{"compound": "Be3AsP", "space_group": "I2_12_12_1, no. 24", "method": "r2SCAN meta-GGA", "volume [Å³ per atom]": 14}
{"compound": "Ni7Co2Mn3", "space_group": "P2/m, no. 10", "system": "-1.6% biaxial strain in the (001) plane", "method": "MEAM (force field)", "volume [Å³ per atom]": 11}
{"compound": "Mn2BiO6", "space_group": "P-31m, no. 162", "method": "r2SCAN+U", "energy above competing phases [meV/atom]": 5}
{"compound": "Ir2TaTi", "space_group": "P4/mmm, no. 123", "method": "GGA-PBE", "density of states within about 0.2 eV of the Fermi level [states/eV per atom]": 0.647, "mean Fermi velocity [10⁵ m/s]": 4.206}
{"compound": "ST12 germanium", "method": "r2SCAN meta-GGA", "energy of formation [eV per atom]": 0.2}
{"compound": "WB2P4", "space_group": "P6_3mc, no. 186", "method": "HSE06 with spin-orbit coupling", "narrowing of HSE06's band gap by spin-orbit coupling [eV]": 0.05}
{"compound": "AlB2-type vanadium diboride", "method": "r2SCAN meta-GGA", "resistivity times mean free path, ρλ (in the basal plane) [10⁻¹⁶ Ω m²]": 7.874, "resistivity times mean free path, ρλ (along c) [10⁻¹⁶ Ω m²]": 6.157}
{"compound": "MoSTe", "space_group": "Pm, no. 6", "method": "DFT-LDA", "density of states within about 0.4 eV of the Fermi level [states/eV per atom]": 0.377}
{"compound": "CuScGe", "space_group": "P-62m, no. 189", "method": "r2SCAN meta-GGA", "energy of formation [eV per atom]": -0.7}
{"compound": "rhombohedral lanthanum oxide fluoride", "space_group": "R-3m, no. 166", "method": "r2SCAN, of the electrons alone, at long wavelengths", "refractive index": 1.770, "birefringence": 0.173}
{"compound": "Sr2MnMoO6", "space_group": "P21/c", "method": "a test of r2SCAN+U's magnetic order (no splitting calculated)", "mean altermagnetic splitting in HSE06 [eV]": 0.000}
{"compound": "WLaO3N", "space_group": "Cc, no. 9", "method": "r2SCAN+rVV10", "density [g/cm³]": 7.51, "energy above competing phases [meV/atom]": 34, "cohesive energy [eV/atom]": 6.91}